At the rev-vdW-DF2 level, SnGe2Sb2S6 [No. 160] shows a conventional cell volume (hexagonal axes, Z = 3) of 766.2 Å³. At the DFT-r2SCAN level, BaAg3Sn [No. 107] shows a unit cell volume (10 atoms) of 261.3 Å³. At the PET-OMAD-S (machine-learned potential) level, ordered Sr0.5Ca0.5 [No. 123] shows a unit-cell volume of 91.81 Å³ and a number of atoms in the cell of 2. At the DFT-r2SCAN level, IrNiCu2Ag3 [No. 8] shows a unit cell volume of 198.7 Å³ and a number of atoms in the cell of 14. According to DFT-PBEsol, MoNi2Al [No. 123] has a unit-cell volume of 48.63 Å³, a number of atoms in the cell of 4 and a volume per atom of 12.16 Å³. At the rev-vdW-DF2 level, zinc tin antimonide [No. 43] shows a unit cell volume (Z = 8) of 1060 Å³. According to DFT-r2SCAN, Cs3KI4 [No. 65] has a cell volume of 887.7 Å³ and a number of formula units Z of 2. At the DFT-r2SCAN level, ZrFeSn2 [Pmmn] shows a cell volume (Z = 20) of 1618 Å³. At the DFT-HSE06 level, Ca2FeO3 [P-3m1] shows a unit cell volume of 74.15 Å³ and a number of atoms in the cell of 6. At the MACE-MPA-0 (machine-learned potential) level, V4NbN5 [No. 166] shows a unit cell volume (hexagonal axes, Z = 3) of 269.8 Å³. According to DFT-PBEsol, Fe3Ag [Pm-3m] has a conventional cell volume of 50.41 Å³ and a number of atoms in the cell of 4. According to DFT-r2SCAN, La2Au3 [I4/mmm] has a cell volume V of 251.9 Å³ and a number of atoms in the cell of 10. At the optB88-vdW level, tantalum diselenide [No. 194] shows a volume of the conventional unit cell (Z = 2) of 138.1 Å³ and a volume per atom of 23.02 Å³. According to DFT-PBEsol, WSiC2 [No. 156] has a volume of the conventional unit cell (Z = 2) of 91.63 Å³. According to DFT-r2SCAN, TaW2Ir [No. 129] has a unit cell volume (8 atoms) of 129.3 Å³ and a volume per atom of 16.16 Å³. According to SCAN, TaPtGa [No. 216] has a volume of the unit cell of 212.0 Å³, a number of atoms in the cell of 12 and a volume per atom of 17.67 Å³. At the DFT-PBE level, ZrHf2TaNbN5 [No. 44] shows a volume of the unit cell (20 atoms) of 228.5 Å³. At the DFT-r2SCAN level, ZrNi4Ga [F-43m] shows a unit cell volume of 304.9 Å³ and a number of atoms in the cell of 24. According to DFT-r2SCAN, EuIrZn2Sb [I4mm] has a cell volume of 211.7 Å³ and a number of atoms in the cell of 10. At the DFT-r2SCAN level, Co6Zn5Ge [P2/m] shows a unit cell volume (Z = 1) of 147.0 Å³. At the DFT-PBEsol level, Ba2PdO4 [No. 65] shows a volume of the conventional unit cell (Z = 2) of 265.3 Å³ and a volume per atom of 18.95 Å³. According to PET-MAD-S 1.6 (machine-learned potential), CaAg2Ge2 [No. 139] has a conventional cell volume (Z = 2) of 203.9 Å³. According to r2SCAN+rVV10, Fe2SeS2 [No. 15] has a unit cell volume (80 atoms) of 1502 Å³. At the DFT-r2SCAN level, BaAlSiN3 [No. 9] shows a volume of the conventional unit cell (Z = 4) of 305.8 Å³. At the DFT-r2SCAN level, K3Na2Sr3Nb4Mo4O24 [No. 215] shows a unit cell volume of 499.2 Å³, a number of atoms in the cell of 40 and a volume per atom of 12.48 Å³. According to DFT (LDA), CsKSe [F-43m] has a cell volume V of 485.8 Å³ and a number of formula units Z of 4. At the PET-OMat-S (machine-learned potential) level, Lu3ScC3 [No. 9] shows a conventional cell volume (28 atoms) of 433.3 Å³ and a volume per atom of 15.48 Å³. At the PET-OMATPES (a learned potential that was trained on r2SCAN), at its own relaxed structure and not DFT's level, wurtzite InN [P63mc] shows a cell volume V of 62.60 Å³ and a number of formula units Z of 2. According to LAK, titanium orthosilicate [No. 65] has a volume of the unit cell (12 atoms) of 111.0 Å³ and a volume per atom of 9.248 Å³. According to PET-MAD-S 1.6 (machine-learned potential), Pb5CdS6 [No. 164] has a unit cell volume (Z = 1) of 306.7 Å³ and a volume per atom of 25.56 Å³. At the DFT-PBEsol level, FePt3Ni2 [P2/m] shows a unit cell volume of 156.4 Å³ and a number of formula units Z of 2. At the DFT-PBEsol level, Na2MgTiTe4 [No. 10] shows a cell volume V of 215.7 Å³ and a number of atoms in the cell of 8.